Simulation summary

| Crystal | Symmetry | System | Theory | Remark | Result |
|---|---|---|---|---|---|
| PdPt8 intermetallic | I4/mmm | - | r2SCAN | - | ratio of the second-greatest to the greatest of the three principal plasma energies 1; share of sunlight that a flat surface absorbs 20 %; transmittance of daylight through a film 10 nm thick 17 %; plasmonic quality −ε1/ε2 at 633 nm 1.03; reflectance at 633 nm 78 %; contrast of the reflectance between polarisations at 633 nm 0 points |
| CsKCo2Cl8 | P-1 | - | r²SCAN+U+rVV10 | - | energy above hull 82 meV/atom; density 2.68 g/cm³ |
| strontium metavanadate | C2/m | - | MVS | - | computed smallest direct gap 3.319 eV |
| Li3TlTiS4 (lithium thallium titanium sulfide) | P-43m | missing S atom (VS) | r²SCAN+rVV10 with HSE06 band edges | further charges may be stable | emission width at 300 K (hole capture at charge 0) 0.35 eV |
| skutterudite Ge12Pt4Sr | - | - | PBEsol + SOC | - | plasma energy 3.2 eV; root mean square Fermi speed 0.40 ×10⁶ m/s; coupling weighted logarithmic mean phonon energy 11 meV; coupling weighted root mean square phonon energy 15 meV; lambda times mean square phonon energy 200 meV²; phonon energy below which half of lambda lies 12 meV |
| Li2CeUF8 (lithium cerium uranium fluoride) | I-4 | - | r²SCAN+U | - | magnetic moment 0.3 μB/atom |
| FeIrAs4 (iron iridium arsenide) | P2/m | - | r2SCAN | - | states at Fermi level with spin-orbit coupling 0.15 per eV per atom |
| SrRu2O8 (strontium ruthenium oxide) | R-3 | neutral missing Sr atom (VSr), Sr-rich | r2SCAN | - | unrelaxed formation energy 8.19 eV; change of net moment -2 μB |
| FeGa2(PO4)3 | C2 | - | HSE06 | - | computed least direct gap 4.52 eV |
| Ca2AgNi2V2O8(AsO4) | P21/c | temperature: 300 | Boltzmann equation in r²SCAN+U | - | mean width of the phonons, as a share of their frequency, in r2SCAN+U at 300 K 3.4 %; share of the lattice thermal conductivity that is tunnelling between modes in r2SCAN+U at 300 K 51 % |
| Ti3Mo2Zn intermetallic | P4/mmm | - | PET-OMat-S (machine-learned potential) | - | volume 16 Å³/atom |
| Sc6Co2Si (scandium cobalt silicide) | Immm | - | r2SCAN | - | density 4.04 g/cm³; energy above competing phases 37 meV/atom; cohesive energy 4.59 eV/atom; states at Fermi level 0.45 per eV per atom |
| Rb2LiNp2S6 | C2/m | - | r²SCAN+rVV10 | - | distance to the next valence band of its spin 0.24 eV |
| C3Ge3Ti4W2 | C2/c | - | r2SCAN | - | nearest neighbours (W–C) 2.07 Å; nearest neighbours (Ti–C) 2.11 Å; nearest neighbours (W–Ge) 2.69 Å |
| monoclinic HfO2 | P21/c | Zr on Hf's site next to a vacancy of Hf | PBE0 | the host may rearrange around Zr_Hf–v_Hf(-1); Zr_Hf–v_Hf(-4) may not be converged | transition level above valence band (-1/-4) 2.47 eV |
| Sr3ScP3 | Pnma | - | r²SCAN+rVV10 | without LO-TO splitting | highest zone-center phonon 352 cm-1 |
| Mo2O13P3 | C2/c | - | r²SCAN+U | - | effective density of valence states at 300 K 1.9e+20 per cm³; distance to the next valence band of its spin 0.10 eV; distance to the valence top of the other spin 1.50 eV |
| TiMnRhSi (titanium manganese rhodium silicide) | F-43m | - | r2SCAN | - | rms displacement along one axis at 0 K (Ti) 0.037 Å; rms displacement along one axis at 0 K (Mn) 0.036 Å; rms displacement along one axis at 0 K (Rh) 0.031 Å; rms displacement along one axis at 0 K (Si) 0.046 Å |
| Mg3S2Se | Immm | substitutional N impurity at the S site (NS), in the growth that favours it most | r²SCAN with HSE06 band edges | further charges may be stable | formation energy with Fermi level in mid gap 1.14 eV |
| Ag2CdSiSe3S | Cm | (001) surface, ending in half a plane of Ag over Se, from the bulk band edges | HSE06 | - | surface electron affinity 4.0 eV |
| Ta5GaGe2 | I4/mcm | - | r2SCAN | - | field gradient Vzz (Ga) 3.25 ×10²¹ V/m²; field gradient's asymmetry (Ga) 0.00; quadrupole coupling size (Ga) 13.4 MHz; highest NQR line (Ga) 6.71 MHz; field gradient Vzz (Ge) 8.32 ×10²¹ V/m²; field gradient's asymmetry (Ge) 0.50 |
| Sc5Rh4In intermetallic | P4/mmm | - | r2SCAN | - | computed band gap 0.0 eV |
| Li2NpMo2O10 (lithium neptunium molybdenum oxide) | P-1 | - | r²SCAN+U | - | energy above hull 0.0 meV/atom; density 4.44 g/cm³ |
| Mg4Ir7Ge6 | Im-3m | - | r2SCAN | - | states at Fermi level with spin-orbit coupling 0.39 per eV per atom |